Computed values

[r2SCAN+U] Ge2MoO6 (P42/mnm): magnetic moment = 0.00 μB/formula unit
[r2SCAN+rVV10] anhydrous magnesium perchlorate (#2): magnetic moment per formula unit = 0.00 μB
[r2SCAN+U] NaMnVO4 (#43): net magnetic moment = 0.00 μB per formula unit
[HSE06] BaCaRu3O10 (Cm) (remark: doubtful; another spin order may be lower): magnetic moment = 2.00 μB per formula unit
[revTPSS] tau-boride Nb2Co21B6: total magnetic moment = 19.68 μB per formula unit
[r2SCAN] Ti2TcAl (#225): magnetic moment = 0.00 μB/formula unit
[r2SCAN] V2RuPt8 (#12): total magnetization = 0.4 μB per formula unit
[r2SCAN] Ti4Ta2C5 (#12): magnetic moment per formula unit = 0.00 μB
[r2SCAN] carborundum (#166): magnetic moment = 0.00 μB per formula unit
[LDA] La2MnAlO6 (#123) (remark: other calculations of this phase find no net moment): total magnetization = 3.50 μB per formula unit
[MVS] Au3Mn2 (I4/mmm) (remark: not the ground state): net magnetic moment = 8.64 μB per formula unit
[PBEsol] Cr3P (#82): total magnetization = 0.00 μB per formula unit
[r2SCAN] KBiTi2O6 (#38): total magnetic moment = 0.00 μB per formula unit
[PBEsol] Fe3CoB2 (#42): total spin moment = 5.58 μB per formula unit
[r2SCAN] LiPdTe (#216): magnetic moment = 0.00 μB/formula unit
[WC] Fe3Pd3Pt2 (Pmmm): magnetic moment per formula unit = 10.99 μB
[HSEsol] Cd8Si8Sb15N (#5): total magnetic moment = 0.00 μB/formula unit
[LDA] hexagonal Mn3Sn (P63/mmc) (remark: other calculations of this phase find no net moment): total magnetization = 4.04 μB per formula unit
[PBEsol] Sc2ZrCo3 (P4/mmm) (remark: another spin order may be lower): total magnetic moment = 0.75 μB per formula unit
[r2SCAN] Sc4SeS5 (Cm): total spin moment = 0.00 μB per formula unit
[r2SCAN+rVV10] LiZn2AlTe4 (I-42m): magnetic moment = 0.00 μB/formula unit
[r2SCAN] Ba3Zn3N4 (#5): total magnetization = 0.00 μB per formula unit
[r2SCAN+U] Na2Ni3(PO4)2(OH)2 (C2/m): total magnetic moment per formula unit = 0.00 μB
[r2SCAN+rVV10] K2SnH2S3 (#1): magnetic moment = 0.00 μB per formula unit